Al1 Ga6 (R-3m) by r²SCAN+rVV10 → volume per atom 17.2 Å³/atom
Al1 Sn3 Ti5 (P63/mcm) by r2SCAN → volume per atom 18.2 Å³/atom